Simulation summary

LiCdBi in Pnma by r²SCAN+rVV10 → magnetic moment 0.00 μB per formula unit
GaTaO4 in Pc by HSEsol → magnetic moment 0.00 μB per formula unit
Nb<sub>4</sub>Fe<sub>2</sub>In<sub>5</sub> in P2/m by r2SCAN → magnetic moment 0.00 μB per formula unit
La2CI in P63/mmc by PBEsol → magnetic moment 0.00 μB per formula unit
NaHf<sub>4</sub>Tc<sub>3</sub>Pd<sub>2</sub> in P4/mmm by r2SCAN → magnetic moment 0.00 μB per formula unit
TiV<sub>5</sub> in P-1 by r2SCAN → magnetic moment 0.00 μB per formula unit
TaNiB in P-3m1 by r2SCAN → magnetic moment 0.00 μB per formula unit
TiMoTc in Cmmm by r2SCAN → magnetic moment 0.00 μB per formula unit
SiO(SO<sub>3</sub>) in Pmc2<sub>1</sub> by r²SCAN+rVV10 → magnetic moment 0.00 μB per formula unit
FeCu<sub>5</sub>Ga<sub>3</sub>Sn in Cmcm by PBE (remark: another spin order may be lower) → magnetic moment 2.88 μB per formula unit
Hf<sub>3</sub>CoRh<sub>2</sub>Bi<sub>3</sub> in Imm2 by r2SCAN → magnetic moment 0.00 μB per formula unit
Sr<sub>2</sub>HfTiO<sub>6</sub> in I4/m by PBE → magnetic moment 0.00 μB per formula unit
NaPbLaSe<sub>3</sub> in Cmcm by HSE06 → magnetic moment 0.00 μB per formula unit
MgMnSe<sub>2</sub> in P-4m2 by PBE+U → magnetic moment 0.00 μB per formula unit
Cs3CuF6 in P-1 by r2SCAN (remark: another spin order may be lower) → magnetic moment 2.0 μB per formula unit
La<sub>2</sub>YIr<sub>2</sub> in P4/mbm by r2SCAN → magnetic moment 0.00 μB per formula unit
Rb<sub>6</sub>CuSi<sub>2</sub>O<sub>8</sub> in P-1 by r²SCAN+U → magnetic moment 0.00 μB per formula unit
CeCo2Br8 in C2/c by r²SCAN+U+rVV10 → magnetic moment 0.00 μB per formula unit
Fe<sub>2</sub>Pd in P-3m1 by r2SCAN (remark: another spin order may be lower) → magnetic moment 6.45 μB per formula unit
AlB<sub>2</sub>P<sub>3</sub> in Cc by r2SCAN → magnetic moment 0.00 μB per formula unit
La<sub>2</sub>CoAlO<sub>6</sub> in R-3 by r²SCAN+U → magnetic moment 0.00 μB per formula unit
Ca<sub>4</sub>CdCuO<sub>6</sub> in C2/m by AM05+U (remark: another spin order may be lower) → magnetic moment 1.00 μB per formula unit
PtBi<sub>2</sub> in P31m by r2SCAN → magnetic moment 0.00 μB per formula unit
Cu<sub>8</sub>P<sub>2</sub>S<sub>5</sub> in Cm by r2SCAN → magnetic moment 0.00 μB per formula unit
Hf<sub>2</sub>SnO<sub>6</sub> in P2<sub>1</sub>/c by r2SCAN → magnetic moment 0.00 μB per formula unit
Mg<sub>2</sub>CuAs<sub>2</sub>O<sub>8</sub> in P-1 by HSE06 (remark: other calculations of this phase find no net moment) → magnetic moment 1.00 μB per formula unit
FePbTeO6 in P-31c by PBEsol (remark: another spin order may be lower) → magnetic moment 2.00 μB per formula unit
BaBeGeO<sub>4</sub> in P2<sub>1</sub>/c by r2SCAN → magnetic moment 0.00 μB per formula unit
Mn<sub>5</sub>FeCo<sub>4</sub> in P4/mmm by r2SCAN (remark: the magnetic order is undecided) → magnetic moment 18.16 μB per formula unit
Ti<sub>7</sub>Cr<sub>6</sub> in C2/m by r2SCAN → magnetic moment 0.00 μB per formula unit
FeRu in Pm-3m by RPBE → magnetic moment 0.00 μB per formula unit
V<sub>2</sub>B<sub>3</sub> in Cmcm by r2SCAN → magnetic moment 0.00 μB per formula unit